First-principles data

crystal & space group & method & result \\
\hline
trigonal C$_3$N$_3$Ta$_2$V$_4$ & P3m1, No. 156 & r2SCAN & unit cell volume (12 atoms) 113.7 Å³; volume per atom 9.475 Å³ \\
Ti3Cu4 & I4/mmm & PET-OMat-S (machine-learned potential) & unit cell volume 195.5 Å³; number of atoms in the cell 14 \\
rhombohedral CsKS$_6$Ta$_2$ & R3m, No. 160 & r2SCAN & unit cell volume (hexagonal axes) 726.3 Å³; number of formula units Z 3 \\
rhombohedral BiNbO$_6$Sn$_2$ & R3, No. 146 & rev-vdW-DF2 & unit cell volume (hexagonal axes) 533.8 Å³; number of formula units Z 3 \\
HfV2CN2 & I4mm & r2SCAN+D3(BJ)+SOC & unit cell volume 118.5 Å³; number of formula units Z 2 \\
Ga5Al3Sb7As & Pm & r2SCAN & unit cell volume 452.4 Å³; number of formula units Z 1; volume per atom 28.28 Å³ \\
zincblende MgS & - & revPBE+D3 & unit cell volume (8 atoms) 175.7 Å³ \\
cubic CuNi$_2$Sn & Fm$\bar{3}$m, No. 225 & PBE & unit cell volume 215.1 Å³; number of atoms in the cell 16 \\